Calculated properties

formula & space group & system & functional & remark & result \\
\hline
BN & - & As migration by the interstitial mechanism, zinc-blende, charge +5 & RPA+ on r2SCAN's orbitals & In r2SCAN a form with the displaced host atom further from the guest, or the host further rearranged, lies up to 1.0 eV below the lowest compact form; this method missed its lab check & E_mig for diffusion in three dimensions 7.49 eV \\
kesterite-type Cu2ZnSiSe4 & - & - & r²SCAN & - & Cu-projected ⟨ω_ph⟩ 118 cm⁻¹; Zn-projected ⟨ω_ph⟩ 145 cm⁻¹; Si-projected ⟨ω_ph⟩ 347 cm⁻¹; Se-projected ⟨ω_ph⟩ 164 cm⁻¹ \\
Sc3As2Te & P6_3/mmc & - & r²SCAN & - & electric field gradient V_zz at As 1.46 ×10²¹ V/m²; asymmetry parameter of the electric field gradient at As 0.00; magnitude of C_Q(As) 11.0 MHz; highest nuclear quadrupole resonance frequency of arsenic 5.48 MHz; electric field gradient V_zz at Te 3.04 ×10²¹ V/m²; asymmetry parameter of the electric field gradient at Te 0.00 \\
zirconium copper phosphide (Zr4CuP) & P4/mcc & - & r2SCAN, from the Fermi surface & - & average plasma frequency 3.00 eV \\
ordered ZnTe0.2Se0.8 & I-4m2 & tellurium interstitial, in the growth environment that most promotes this defect & r2SCAN with HSE06 band edges & further charges may be stable & defect formation energy of the +2 charge state for E_F at the valence band edge 1.95 eV; defect formation energy of the +1 charge state for E_F at the valence band edge 2.56 eV \\
NiGa/BeTe (001) contact & - & - & r2SCAN with HSE06 band edges & this method failed a lab check: a barrier's change between two contacts on one III–V crystal; this method failed a lab check: a barrier's change between two nitrides or other such compounds on Si or Ge & barrier height Φ_Bn 1.57 eV; barrier height Φ_Bp 0.84 eV \\
Cd8ZnBe7O16 & I-4 & - & r2SCANh & - & net magnetization 0.00 μ_B/atom \\
Ca(ClO4)2 & P-3 & - & diffusion Monte Carlo on cohesion (with LDA's fixed nodes, against r2SCAN) & - & change in cohesive energy on going from DFT to diffusion QMC -0.20 eV atom⁻¹ \\
NbW4CrN6 & P-6m2 & neutral Cr-on-W antisite (site 2 of 2), 48-atom cell, from the pure elements & SevenNet-0 (machine-learned potential) & not the ground state & E_f -0.51 eV \\
potassium bismuth bromide (K3BiBr6) & P2_1/c & - & r2SCAN with spin–orbit coupling & - & valence-band spin splitting 0.00 meV; linear spin-splitting coefficient for holes 0.00 eV Å; spin-orbit-induced spin splitting in the conduction band 0.00 meV; conduction band spin splitting parameter α_c 0.00 eV Å \\
hafnium zirconium tantalum sulfide (HfZrTaS6) & P312 & neutral oxygen interstitial defect, 27-site supercell & r²SCAN & - & density of states within about 0.4 eV of the Fermi energy 0.308 states/eV per atom \\
ordered Ba0.5Ca0.5RhGe & P4mm & - & r2SCAN+rVV10 & metallic, and in good metals electrons carry most of the heat & Wiedemann–Franz estimate of the electron thermal conductivity in r2SCAN at room temperature 17 W/m·K; bulk/shear modulus ratio 1.34; longitudinal acoustic velocity 3.59 km s⁻¹; transverse sound velocity 2.19 km s⁻¹; mean sound speed 2.42 km s⁻¹; characteristic Debye temperature Θ 250 K; minimum phonon thermal conductivity 0.54 W/m·K \\
titanium tin sulfide (TiSnS4) & C2/m & - & r2SCAN+rVV10 & - & PDOS(E_F) of titanium 3d orbitals per eV per atom of Ti 0.042; PDOS(E_F) of tin 5s orbitals per eV per atom of Sn 0.025; PDOS(E_F) of tin 5p orbitals per eV per atom of Sn 0.001; PDOS(E_F) of sulfur 3p orbitals per eV per atom of S 0.047 \\
cesium copper telluride (CsCuTe) & C2/m & - & r2SCAN+rVV10 & - & Cs 5p PDOS per atom integrated over occupied states 6.0; cesium 5p band centre (filled states only, valence band top at zero) -10.03 eV; Cu 3d PDOS per atom integrated over occupied states 9.8; copper 3d band centre (filled states only, valence band top at zero) -2.91 eV; Te 5s PDOS per atom integrated over occupied states 1.8; tellurium 5s band centre (filled states only, valence band top at zero) -11.76 eV \\
double perovskite Ca2ScSbO6 & - & - & r²SCAN & - & electron effective mass in a direction tilted 4 degrees from the perpendicular to the ab plane 0.66 m₀; electron mass parallel to the b-axis 0.79 m₀; m_e* at 4° from a 1.0 m₀ \\
lanthanum copper zinc silicide (LaCuZnSi2) & I-4m2 & - & r²SCAN & - & average volume of lanthanum atoms by Bader partitioning 21.0 Å3; average volume of copper atoms by Bader partitioning 14.8 Å3; average volume of zinc atoms by Bader partitioning 14.4 Å3; average volume of silicon atoms by Bader partitioning 19.1 Å3 \\
Ti-Ta-Mo compound Ti2TaMo2 & R-3m & - & r²SCAN & - & enthalpy of formation -0.14 eV atom⁻¹ \\
CuBO2 & I-42d & - & r²SCAN & - & enthalpy of formation -1.60 eV atom⁻¹ \\
ZrAlSi & Cmcm & - & r²SCAN & - & nearest-neighbour bond length d(Al–Si) 2.58 Å; nearest-neighbour bond length d(Zr–Si) 2.71 Å \\
Rh4Ir2Pt3 & C2/m & - & HSE06 & - & calculated bandgap energy 0.00 eV \\
strontium titanium vanadium oxide (Sr3TiVO7) & I4mm & - & r2SCAN+U & - & ⟨q_Bader⟩(Sr) 1.60 e; ⟨q_Bader⟩(Ti) 2.37 e; ⟨q_Bader⟩(V) 2.20 e; ⟨q_Bader⟩(O) -1.34 e \\
RbKGa2F8 & I-4 & - & r²SCAN & - & hull distance 64 meV per atom; cohesive energy (E_coh) 4.15 eV atom⁻¹; ρ_calc 3.48 g/cm3 \\
ZnS (100) [F-43m] covered by IrGe (001) [Pnma] & - & - & r2SCAN+rVV10 & - & minimum interfacial distance 2.37 Å; dipole-induced potential shift at the interface 0.0346 eV \\
La-In-Sn compound La2In3Sn3 & Pmmm & - & r²SCAN & - & D(E_F) 0.47 per eV per atom \\
Zr3ZnC & Pm-3m & - & PET-MAD-S 1.6 (machine-learned potential) & - & lowest zone-centre optic mode frequency (negative when imaginary) 134.0 cm⁻¹ \\
GdIr2Ga2 & P4/nmm & - & r²SCAN & - & calculated bandgap energy 0.00 eV \\
Zr-Cr-Fe compound Zr2Cr3Fe & Amm2 & - & r²SCAN & - & net magnetization 0.23 μ_B/atom \\
strontium platinum boride (Sr2Pt5B4) & C2/m & - & r²SCAN & - & PDOS(E_F) of strontium 4d orbitals per eV per atom of Sr 0.17; PDOS(E_F) of platinum 5d orbitals per eV per atom of Pt 0.19; PDOS(E_F) of boron 2p orbitals per eV per atom of B 0.19 \\
cubic Y2O3 & - & substitutional fluorine impurity at the oxygen site complexed with an oxygen vacancy & HSE06 & - & net spin moment at charge +3 0 Bohr magnetons; net spin moment at charge +2 1 Bohr magnetons; net spin moment at charge +1 0 Bohr magnetons; net spin moment at charge 0 1 Bohr magnetons; net spin moment at charge -2 1 Bohr magnetons \\
ZrO2 (110) [P2_1/c] covered by MoO2 (100) [P4_2/mnm] & - & - & r2SCAN+rVV10 & this method failed a lab check: work of separation & interfacial work of separation 1.32 J/m^2 \\
Sr-Au-Sn compound SrAuSn & P-6m2 & - & r²SCAN & - & small-sphere absorption in water over the 400–700 nm range 24 μm²/μm³; small-sphere absorption in water over the 700–1350 nm range 6.6 μm²/μm³ \\
gadolinium ruthenium antimonide (GdRu2Sb) & Fm-3m & temperature: 300 & Boltzmann equation in r2SCAN & without scattering by electrons or spins & r2SCAN direction-averaged lattice thermal conductivity κ_L at room temperature 8.8 W/m·K; smallest eigenvalue of the κ_L tensor at room temperature (r2SCAN-BTE) 8.83 W/m·K; lattice thermal conductivity anisotropy ratio κ_max/κ_min at room temperature (BTE, r2SCAN) 1.00 \\